HSE06 predicts that Cu<sub>4</sub>In<sub>2</sub>Al<sub>2</sub>S<sub>6</sub>TeSe (P1, #1) has a cell volume of 342.6 Å³ and a number of formula units Z of 1.
r2SCAN predicts that MgCdHf<sub>2</sub>O<sub>6</sub> (Amm2, #38) has a volume of the conventional unit cell of 233.6 Å³ and a number of formula units Z of 2.
PBE gives Sr<sub>2</sub>PbNbO<sub>6</sub> (P4/mmm, #123) a cell volume V of 151.8 Å³ and a number of atoms in the cell of 10.
PBE predicts that KTiMnH<sub>7</sub> (C2/m, #12) has a volume of the unit cell of 365.2 Å³ and a number of formula units Z of 4.
HSE06 predicts that Cu6SnWS8 (F-43m) has a unit cell volume (64 atoms) of 1294 Å³ and a volume per atom of 20.22 Å³.
PBEsol predicts that ReB2 (R-3m) has a cell volume V (hexagonal axes) of 158.5 Å³, a number of atoms in the cell of 18 and a volume per atom of 8.804 Å³.
r2SCAN gives Pt<sub>4</sub>NbV<sub>3</sub> (I4/mmm, #139) a unit cell volume of 233.2 Å³, a number of formula units Z of 2 and a volume per atom of 14.58 Å³.
PET-OMat-S (machine-learned potential) gives Fe<sub>2</sub>NiSn (Ama2, #40) a unit-cell volume (Z = 4) of 218.7 Å³.
r2SCAN predicts that Ti<sub>2</sub>Ge<sub>3</sub> (Cmce, #64) has a unit cell volume (40 atoms) of 670.8 Å³.
r2SCAN predicts that MnAl<sub>3</sub> (Pm-3m, #221) has a volume of the unit cell (Z = 1) of 59.16 Å³.
PBEsol gives Y3Ni4Ge4 (Immm) a conventional cell volume of 357.7 Å³ and a number of formula units Z of 2.
PBE+D3(BJ) gives Mo2VReS8 (Pmm2, #25) a unit-cell volume of 199.0 Å³, a number of atoms in the cell of 12 and a volume per atom of 16.58 Å³.
PET-MAD-S 1.6 (machine-learned potential) gives MgHgTe<sub>2</sub> (P3m1, #156) a unit cell volume of 138.8 Å³ and a number of formula units Z of 1.
PBEsol predicts that Zn<sub>5</sub>S<sub>3</sub>Se<sub>2</sub> (R3m, #160) has a cell volume (hexagonal axes) of 613.0 Å³ and a number of formula units Z of 3.
RPBE gives B1 TaC a volume of the conventional unit cell of 90.94 Å³ and a number of formula units Z of 4.
r2SCAN+rVV10 predicts that Sr<sub>5</sub>AuBi<sub>3</sub> (P6<sub>3</sub>/mcm, #193) has a volume of the unit cell (18 atoms) of 621.7 Å³.
r2SCAN gives TaP (I41md) a unit-cell volume (Z = 4) of 126.1 Å³ and a volume per atom of 15.76 Å³.
BLYP predicts that MgLaIr<sub>2</sub>Ge<sub>2</sub> (P-3m1, #164) has a conventional cell volume of 120.9 Å³ and a number of atoms in the cell of 6.
r2SCAN predicts that Mn<sub>39</sub>Fe<sub>15</sub>GeB (P1, #1) has a cell volume (Z = 1) of 720.7 Å³.
r2SCAN-L gives NbB<sub>2</sub> (P6<sub>3</sub>/mmc, #194) a volume of the conventional unit cell (12 atoms) of 118.5 Å³.
PET-OMat-S (machine-learned potential) predicts that hexagonal YAlO<sub>3</sub> has a volume of the unit cell (Z = 2) of 120.0 Å³.
r2SCAN+rVV10 gives SrSb3Te6 (P21/m) a conventional cell volume (Z = 2) of 685.4 Å³ and a volume per atom of 34.27 Å³.
rMS-RPBEl gives ScAg<sub>3</sub>P<sub>2</sub>O<sub>8</sub> (C2/m, #12) a volume of the conventional unit cell of 374.4 Å³ and a number of formula units Z of 2.
N12 gives Be<sub>2</sub>Hg<sub>2</sub>Se<sub>3</sub>Te (R3m, #160) a volume of the unit cell (hexagonal axes) of 579.5 Å³, a number of formula units Z of 3 and a volume per atom of 24.14 Å³.